Computed values

r2SCAN predicts that Fe2La5B6 in R-3m, rhombohedral has a bulk modulus of 58 GPa.
r2SCAN predicts that AgNiAs in F-43m, cubic has a bulk modulus of 120 GPa.